DFT results

Crystal & Symmetry & Method & Result \\
\hline
BiCa₂LiSe₄ & P2/m, No. 10 & r2SCAN+rVV10 & effective mass of electrons along the crystallographic b axis 0.16 m_e; CB effective mass me* at 6° from the a* direction 0.42 m_e; effective electron mass at 6° to the c direction 0.87 m_e \\
GeO₁₂Rb₂W₃ & C2, No. 5 & r2SCAN & electron effective mass at 20° from the normal to the ab plane 2.4 m_e; effective mass of electrons along the crystallographic b axis 3.3 m_e \\
CaCuP2O7 & P-1 & r2SCAN & conduction-band effective mass 20° off the ac-plane normal 47 m_e \\
Rb3LiU3S8 & R-3m & r2SCAN+rVV10 & electron effective mass in the ab plane 3.0 m_e \\
F₈Pu₂Ti & C2/m, No. 12 & r2SCAN+U & electron effective mass along [100] 4.9 m_e \\
F₆GaNa₂Tl & R3, No. 146 & r2SCAN & electron effective mass in the ab plane 0.88 m_e; me*[001] 0.76 m_e \\
Ge₂MgSe₃ & Immm, No. 71 & r2SCAN & effective mass of electrons along the crystallographic b axis 0.059 m_e; electron effective mass along [100] 0.65 m_e; me*[001] 1.2 m_e \\
KO₈Se₂Y & C2/m, No. 12 & r2SCAN & effective mass of electrons along the crystallographic b axis 0.55 m_e; electron effective mass along a direction 11° from [100] 0.69 m_e; electron effective mass at 11° from the normal to the ab plane 0.78 m_e \\
KO₅SiU & C2/c, No. 15 & r2SCAN+U & effective electron mass at 3° to the c direction 2.4 m_e; effective mass of electrons along the crystallographic b axis 8.3 m_e; CB effective mass me* at 3° from the a* direction 15 m_e \\
Cl₂Fe₅O₁₈Te₆ & P1, No. 1 & r2SCAN+U+rVV10 & electron effective mass along a direction 6° from [100] 7.3 m_e; conduction-band effective mass 20° off the ac-plane normal 29 m_e \\
Cl₄Li₂Pt & P4/mmm, No. 123 & r2SCAN & electron effective mass in the ab plane 0.52 m_e; me*[001] 4.8 m_e \\
CdCl₈Cs₃Na₃ & R3̄m, No. 166 & r2SCAN+rVV10 & electron effective mass in the ab plane 0.51 m_e; me*[001] 0.55 m_e \\